DFT results

sodium yttrium plutonium selenide (Na3Y3PuSe8) (space group No. 166) by r2SCAN+rVV10 → average Na Bader charge 0.86 e, average Y Bader charge 1.97 e, average Pu Bader charge 1.82 e, average Se Bader charge -1.29 e
intermetallic BaPd4In6 (space group No. 187) by r²SCAN → average Ba Bader charge 1.26 e, average Pd Bader charge -0.80 e, average In Bader charge 0.33 e